With MACE-MPA-0 (machine-learned potential), we obtain for ScGe2GaSeS4 (space group Cm, #8) a unit cell volume (Z = 2) of 402.5 Å³.

Calculations on RbK3O2 (space group P42/mcm) with DFT (r2SCAN) yield a conventional cell volume of 270.6 Å³ and a number of atoms in the cell of 12.

Calculations on InSbS3 (space group Pnma, #62) with HSE06+D3 yield a conventional cell volume of 449.6 Å³ and a number of atoms in the cell of 20.

Calculations on KNiO6I (space group P312) with DFT (r2SCAN) yield a volume of the conventional unit cell of 128.9 Å³, a number of atoms in the cell of 9 and a volume per atom of 14.33 Å³.

With vdW-DF-C09, we obtain for YKPo2 (space group P63/mmc, #194) a unit cell volume of 293.6 Å³, a number of formula units Z of 2 and a volume per atom of 36.69 Å³.

Calculations on arsenic monosulfide (space group C2/c, #15) with MACE-MPA-0+D3(BJ) (machine-learned potential) yield a unit cell volume (32 atoms) of 787.5 Å³ and a volume per atom of 24.61 Å³.

With r2SCAN+rVV10, we obtain for GdIn17GeSe8S9 (space group R3m) a cell volume V (hexagonal axes, Z = 3) of 3373 Å³.

Calculations on GaCu2F6 (space group Pnnm, #58) with DFT (r2SCAN) yield a conventional cell volume (Z = 2) of 227.0 Å³ and a volume per atom of 12.61 Å³.

Calculations on ThK2As2 (space group P-3m1, #164) with DFT-PBE yield a unit-cell volume of 204.3 Å³ and a number of atoms in the cell of 5.

With DFT (r2SCAN), we obtain for Bi3Ba (space group Pm-3m, #221) a conventional cell volume of 137.2 Å³ and a number of atoms in the cell of 4.

Calculations on AuIn2 (space group Fm-3m) with DFT-PBEsol yield a cell volume V of 277.6 Å³, a number of atoms in the cell of 12 and a volume per atom of 23.13 Å³.

Calculations on Ni2Th (space group Cmmm, #65) with DFT (r2SCAN) yield a cell volume of 108.7 Å³, a number of atoms in the cell of 6 and a volume per atom of 18.11 Å³.